* zincblende magnesium selenide: r2SCAN+rVV10 unit-cell volume 208.3 Å³, number of atoms in the cell 8, volume per atom 26.04 Å³
* Cd$_{2}$SiGeP$_{2}$Bi$_{2}$ (C2, No. 5): LDA cell volume V 417.1 Å³, number of formula units Z 2
* YCo$_{2}$Au$_{2}$As$_{2}$ (Pm, No. 6): PET-OMat-S (machine-learned potential) unit cell volume (14 atoms) 241.0 Å³
* Hf5NbN6 (C2/m): PBEsol unit-cell volume (Z = 2) 269.7 Å³, volume per atom 11.24 Å³
* chromium antimony triselenide (Pnma, No. 62): r2SCAN+rVV10 cell volume 469.8 Å³, number of formula units Z 4
* Na$_{2}$AcLuTe$_{4}$ (P2/m, No. 10): PBEsol unit-cell volume 262.2 Å³, number of atoms in the cell 8, volume per atom 32.78 Å³
* Al$_{3}$P$_{2}$As (Imm2, No. 44): r2SCAN conventional cell volume 254.9 Å³, number of formula units Z 2
* Cd4SSe3 (Cm): Stillinger-Weber (force field) unit cell volume 431.2 Å³, number of atoms in the cell 16, volume per atom 26.95 Å³
* GdSnI$_{8}$O$_{23}$F (P1, No. 1): r2SCAN+rVV10 cell volume V 549.8 Å³, number of formula units Z 1
* CaMg$_{3}$Ag$_{2}$ (P6/mmm, No. 191): r2SCAN unit-cell volume (Z = 1) 137.2 Å³
* Cd$_{4}$Hg$_{6}$Se$_{4}$Te$_{5}$S (Pm, No. 6): r2SCAN unit cell volume (20 atoms) 638.4 Å³
* SbInNi$_{2}$O$_{6}$ (R3, No. 146): SevenNet-l3i5 (machine-learned potential) conventional cell volume (hexagonal axes) 344.6 Å³, number of atoms in the cell 30
* ZnBeB$_{2}$O$_{5}$ (P2$_{1}$/c, No. 14): r2SCAN unit cell volume (36 atoms) 356.0 Å³, volume per atom 9.890 Å³
* NaMn5O8 (Pmna): PBE+U unit cell volume 322.8 Å³, number of atoms in the cell 28
* parascandolaite (potassium trifluoromagnesate): r2SCAN volume of the unit cell 63.10 Å³, number of formula units Z 1
* MgAs$_{2}$ (I4$_{1}$22, No. 98): rMS-RPBEl unit cell volume 297.6 Å³, number of atoms in the cell 12
* CaIrO3-type gallium sesquioxide (Cmcm, No. 63): r2SCAN unit-cell volume (20 atoms) 185.4 Å³
* Li$_{3}$Ge (P$\bar{6}$m2, No. 187): PBE volume of the conventional unit cell (Z = 5) 309.2 Å³
* CaIn$_{2}$Ge$_{2}$ (C2/m, No. 12): r2SCAN unit cell volume 250.7 Å³, number of atoms in the cell 10
* Sc$_{2}$Co$_{9}$Ga (P4/mmm, No. 123): LDA (remark: doubtful) unit cell volume 134.1 Å³, number of atoms in the cell 12
* La$_{9}$Co$_{2}$Sn$_{3}$ (P$\bar{3}$m1, No. 164): r2SCAN volume of the unit cell (Z = 1) 427.1 Å³
* ZnCdS2 (Pmc21): Stillinger-Weber (force field) unit cell volume 177.4 Å³, number of atoms in the cell 8
* TlFeO(CO3) (P-1): r2SCAN+U volume of the unit cell (Z = 2) 178.6 Å³
* bismuth oxysulphide (Pnnm, No. 58): LDA unit cell volume 173.4 Å³, number of formula units Z 2
* LaCoAl$_{5}$ (P4/mmm, No. 123): AM05 cell volume 126.7 Å³, number of formula units Z 1, volume per atom 18.11 Å³
* NaGdPd$_{2}$F$_{8}$ (I422, No. 97): r2SCAN volume of the conventional unit cell 323.3 Å³, number of atoms in the cell 24
* BaPb$_{3}$Cl$_{8}$ (I4/mmm, No. 139): r2SCAN+rVV10 cell volume 698.2 Å³, number of atoms in the cell 24
* HgCd$_{3}$Te$_{4}$ (Amm2, No. 38): vdW-DF2 volume of the unit cell (16 atoms) 637.4 Å³
* LiScZnP$_{2}$ (P3m1, No. 156): r2SCAN cell volume 83.95 Å³, number of formula units Z 1
* MnP-type NiSi (Pnma): LDA cell volume 92.03 Å³, number of atoms in the cell 8
* TiWCu (I4mm): PBEsol conventional cell volume 86.09 Å³, number of atoms in the cell 6
* Rb$_{3}$TaTe$_{4}$ (I$\bar{4}$3m, No. 217): PBEsol volume of the conventional unit cell (Z = 2) 661.7 Å³, volume per atom 41.36 Å³